Computed values

DFT-PBEsol gives Ta4O in P2/c a unit cell volume of 151.6 Å³ and a number of formula units Z of 2.
DFT-HSE06 gives BaLaSn2O6 in Fm-3m a unit cell volume of 578.6 Å³ and a number of atoms in the cell of 40.
DFT-r2SCAN predicts that Ga2AlAsTe3 in Cm has a unit cell volume (14 atoms) of 405.3 Å³ and a volume per atom of 28.95 Å³.
DFT (LDA) predicts that ZnAlInTiO6 in R3, No. 146 has a volume of the unit cell (hexagonal axes, Z = 3) of 306.3 Å³.
vdW-DF2 predicts that BaSrCuSb in F-43m, No. 216 has a volume of the unit cell (Z = 4) of 568.0 Å³.
DFT-PBEsol gives Rb2NiCl5 in I4mm, No. 107 a cell volume V of 453.9 Å³ and a number of formula units Z of 2.
MACE-MPA-0 (machine-learned potential) predicts that La2NiPtSn in Pm, No. 6 has a unit cell volume (5 atoms) of 121.2 Å³.
DFT-r2SCAN predicts that SnCdSe2 in P4/mmm, No. 123 has a volume of the unit cell (4 atoms) of 99.94 Å³ and a volume per atom of 24.99 Å³.
DFT-r2SCAN predicts that Ba3US7 in Imm2, No. 44 has a unit cell volume (Z = 2) of 615.6 Å³.
rev-vdW-DF2 predicts that CdCl2 in R-3m, No. 166 has a cell volume (hexagonal axes) of 229.0 Å³, a number of atoms in the cell of 9 and a volume per atom of 25.45 Å³.
r2SCAN+rVV10 gives NiPd5Si3 in I-4m2, No. 119 a conventional cell volume (18 atoms) of 264.1 Å³ and a volume per atom of 14.67 Å³.
DFT-PBEsol predicts that cubic ZrAl3 has a cell volume V (Z = 1) of 67.53 Å³ and a volume per atom of 16.88 Å³.
PBE+U predicts that CsPtNiF5 in Imma, No. 74 has a unit cell volume (32 atoms) of 545.6 Å³ and a volume per atom of 17.05 Å³.
rev-vdW-DF2 predicts that NbSi2 in Cmcm, No. 63 has a cell volume of 182.9 Å³ and a number of atoms in the cell of 12.
DFT-PBEsol gives HfZrO4 in P21/c a unit cell volume of 151.1 Å³ and a number of atoms in the cell of 12.
DFT-HSE06 predicts that CaMnTc2O6 in R3 has a cell volume (hexagonal axes, 30 atoms) of 359.4 Å³.